First-principles data

crystal  space group  theory  MLIP-optimized volume [Å³ per atom]  ΔE_f (MLIP-only relaxation) [eV/atom]  energy relative to competing phases after MLIP-only relaxation [meV atom⁻¹]
Re2Ti3Hf9  P6_3/mmc  a learned potential, which relaxed it where DFT didn't  20.26  -0.034  107
Rh2HfSb  I4/mmm  a learned potential, which relaxed it where DFT didn't  16.57  -0.783  144